Hf2Se (dihafnium selenide), (0001)-cut slab, about 12 Å thick, with Ti for the outermost Hf by MS1 (remark: doubtful) => work function φ 3.76 eV